First-principles data

Sr2PdPt4Sb3 (P-4m2) | r2SCAN meta-GGA | minimum Pt–Sb interatomic distance: 2.57 Å | minimum Pd–Pt interatomic distance: 2.68 Å | minimum Sr–Pd interatomic distance: 3.45 Å